First-principles data

We ran HSE on N6 Ta2 Ti1 W3 (space group No. 156) and found that its unit cell volume (Z = 1) is 122.1 Å³.
We ran r²SCAN+U on NiGeF6 (space group P-31c) and found that its unit cell volume is 177.4 Å³ and its number of atoms in the cell is 16.
When Cu1 Ge1 Li1 (space group No. 107) is calculated with r²SCAN, the unit cell volume (Z = 2) is 80.58 Å³ and the volume per atom is 13.43 Å³.
We ran PET-MAD-S 1.6 (machine-learned potential) on F4 Mg1 Sr1 (space group No. 31) and found that its unit cell volume is 149.0 Å³ and its number of formula units Z is 2.
When Cd2 Ga3 In1 O8 (space group No. 166) is calculated with r²SCAN, the unit cell volume (hexagonal axes, 42 atoms) is 503.2 Å³.
We ran GGA-PBEsol on AgInTe2 (space group C2/m) and found that its unit cell volume (8 atoms) is 208.4 Å³ and its volume per atom is 26.05 Å³.
We ran r²SCAN on Ba8 Ir1 K8 Nb7 S32 (space group No. 6) and found that its unit cell volume (56 atoms) is 1632 Å³.
When IrPb2 (space group Fm-3m) is calculated with PET-OMAD-S (machine-learned potential), the unit cell volume (12 atoms) is 287.0 Å³.
When Cu2 Se1 Te2 Ti1 (space group No. 36) is calculated with r²SCAN, the unit cell volume (24 atoms) is 523.0 Å³.
We ran r²SCAN on K1 Pb4 Se5 (space group No. 12) and found that its unit cell volume (20 atoms) is 593.0 Å³ and its volume per atom is 29.65 Å³.
When K2 O2 (space group No. 64) is calculated with PBE+D3, the unit cell volume (16 atoms) is 302.2 Å³ and the volume per atom is 18.89 Å³.
We ran r²SCAN on Rh5 Si3 (space group No. 55) and found that its unit cell volume (Z = 2) is 211.4 Å³.
We ran r²SCAN+SOC on Au1 Ga1 Mg1 Sr1 (space group No. 160) and found that its unit cell volume (hexagonal axes) is 305.6 Å³ and its number of atoms in the cell is 12.
When InAl2P2As (space group Imm2) is calculated with GGA-PBEsol, the unit cell volume (Z = 2) is 273.5 Å³ and the volume per atom is 22.79 Å³.
We ran GGA-PBEsol on ScAl2 (space group P6/mmm) and found that its unit cell volume (3 atoms) is 53.89 Å³ and its volume per atom is 17.96 Å³.
We ran GGA-PBEsol on Bi3 Te4 (space group No. 65) and found that its unit cell volume is 493.7 Å³ and its number of atoms in the cell is 14.
We ran GGA-PBEsol on YScInGaN4 (space group Pm) and found that its unit cell volume is 117.2 Å³, its number of atoms in the cell is 8 and its volume per atom is 14.66 Å³.
We ran r²SCAN on Cu1 In1 Mn1 Ni3 (space group No. 160) and found that its unit cell volume (hexagonal axes, Z = 3) is 232.9 Å³.
When Ga3 Ge2 Ni1 Sc3 (space group No. 189) is calculated with r²SCAN, the unit cell volume (Z = 1) is 150.9 Å³.
We ran PET-OMat-S (machine-learned potential) on SrC$_2$-II and found that its unit cell volume (Z = 4) is 233.7 Å³.
We ran GGA-PBEsol on C6 Ti1 W3 Zr2 (space group No. 99) and found that its unit cell volume (12 atoms) is 130.7 Å³ and its volume per atom is 10.90 Å³.
When Au1 Ga1 Pd2 Sc4 (space group No. 166) is calculated with GGA-PBEsol, the unit cell volume (hexagonal axes) is 433.8 Å³ and the number of formula units Z is 3.
We ran GGA-PBEsol on O6 Pb2 Ti1 Zr1 (space group No. 123) and found that its unit cell volume (10 atoms) is 131.9 Å³.
When I2 Li1 O4 Sb3 (space group No. 38) is calculated with r²SCAN+rVV10, the unit cell volume is 380.2 Å³ and the number of formula units Z is 2.
When Ag1 B1 Ba2 Se4 (space group No. 70) is calculated with r²SCAN+rVV10, the unit cell volume (64 atoms) is 1727 Å³.
When Cl5 Eu4 H3 (space group No. 111) is calculated with r²SCAN, the unit cell volume (Z = 1) is 249.1 Å³.
We ran r²SCAN on perovskite CaHfO$_3$ and found that its unit cell volume (Z = 4) is 253.8 Å³.
We ran optPBE-vdW on Hf1 Nb2 Sn2 Zr1 (space group No. 42) and found that its unit cell volume is 512.5 Å³ and its number of formula units Z is 4.
When Ga1 In3 Te4 (space group No. 156) is calculated with PBE+D3(BJ), the unit cell volume is 271.8 Å³ and the number of formula units Z is 1.
We ran GGA-PBEsol on Ge1 Ni2 Pd2 Sn1 (space group No. 2) and found that its unit cell volume is 173.6 Å³, its number of formula units Z is 2 and its volume per atom is 14.47 Å³.
We ran LAK on K1 O2 Y1 (space group No. 166) and found that its unit cell volume (hexagonal axes, 12 atoms) is 195.5 Å³ and its volume per atom is 16.29 Å³.
We ran r²SCAN on tetragonal KN$_3$ and found that its unit cell volume is 261.1 Å³ and its number of formula units Z is 4.